Simulation summary

Compound; Space group; Functional; Result
CdRhTeO6; P-31c; r²SCAN; "unit-cell volume 223.4 Å³; number of formula units Z 2"
Ga2Sc3Y3N8; R3m; HISS+SOC; "unit-cell volume (hexagonal axes) 569.3 Å³; number of atoms in the cell 48; volume per atom 11.86 Å³"
TiHf4Sc; Amm2; GGA-PBEsol; unit-cell volume (12 atoms) 251.0 Å³
α-Ta2C; P-3m1; HSEsol; "unit-cell volume 40.55 Å³; number of formula units Z 1"